First-principles data

r²SCAN run on α-NaFeO2-type SrHfN2 in R-3m finished: magnetic moment = 0.00 μB/formula unit
r²SCAN run on rhombohedral Cd₄ZnS₅ in R3m finished: magnetic moment = 0.00 μB/formula unit